Computed values

trigonal CsHgBr3 (space group P3_121) | r2SCAN+rVV10 and r2SCAN (remark: signs depend on the cell's orientation) | piezoelectric strain coefficient d11 -8.9 pC/N | piezoelectric strain coefficient d14 10.2 pC/N